Q: What does DFT (r2SCAN) give for CuAgZn [C2/m]?
A: The plasma energy is 8.80 eV, the RMS Fermi velocity is 12.7 ×10⁵ m/s, the λ × ρ0 is 8.29 ×10⁻¹⁶ Ω m², the minimum plasma frequency is 8.57 eV, the ωp,max is 8.92 eV and the ρ0λ along the best axis is 7.98 ×10⁻¹⁶ Ω m².

Task: estimate the DFT (r2SCAN) result for Hf6RuIr5 [P2/m].
Answer: plasma energy 3.75 eV, RMS Fermi velocity 4.26 ×10⁵ m/s, λ × ρ0 16.5 ×10⁻¹⁶ Ω m², minimum plasma frequency 3.13 eV, ωp,max 4.45 eV and ρ0λ along the best axis 11.6 ×10⁻¹⁶ Ω m²